Calculated properties

According to HSEsol, trigonal NiAuCu3In [No. 156] has a cell volume V of 81.66 Å³ and a number of formula units Z of 1.
According to DFT-HSE06, PuSn3 [Pm-3m] (remark: not the ground state) has a volume of the conventional unit cell (4 atoms) of 101.3 Å³.
According to rVV10, LiF has a unit-cell volume (8 atoms) of 65.52 Å³.
According to DFT-PBEsol, monoclinic Sb2RuFeO6 [No. 8] has a cell volume of 258.2 Å³, a number of formula units Z of 2 and a volume per atom of 12.91 Å³.
At the DFT-PBE level, tetragonal BiSe3 [No. 123] shows a unit cell volume of 109.0 Å³ and a number of atoms in the cell of 4.
According to DFT-PBEsol, Co2Pd3PtNi2 [Amm2] has a unit cell volume of 203.2 Å³, a number of atoms in the cell of 16 and a volume per atom of 12.70 Å³.
According to DFT (LDA), WMo3Se8 [P-6m2] has a conventional cell volume of 234.7 Å³ and a number of atoms in the cell of 12.
According to DFT-r2SCAN, tetragonal TiCoRu2B [No. 127] has a cell volume of 237.4 Å³ and a number of atoms in the cell of 20.
According to r2SCAN+rVV10, triclinic PbWTe3 [No. 2] has a unit cell volume (Z = 8) of 1192 Å³.
According to AM05, monoclinic NaAgO2 [No. 15] has a volume of the unit cell (Z = 4) of 248.4 Å³ and a volume per atom of 15.53 Å³.
At the r2SCANh level, orthorhombic GaCl2 [No. 52] shows a cell volume of 669.6 Å³ and a number of atoms in the cell of 24.
According to EAM (force field), WMo2Pt6 [C2/m] has a unit cell volume (Z = 2) of 281.2 Å³ and a volume per atom of 15.62 Å³.
At the DFT-r2SCAN level, orthorhombic Hf3Ga2Sb [No. 57] shows a unit-cell volume (Z = 4) of 458.4 Å³.
At the CHGNet 0.3.0 (machine-learned potential) level, MgMnF4 [P4/mmm] shows a cell volume of 67.22 Å³ and a number of formula units Z of 1.
At the DFT-PBEsol level, hexagonal U2NiZnSn2 [No. 187] shows a cell volume V (Z = 1) of 115.4 Å³.
At the DFT-r2SCAN level, tetragonal BaPt2Si2 [No. 139] shows a volume of the unit cell of 209.5 Å³ and a number of atoms in the cell of 10.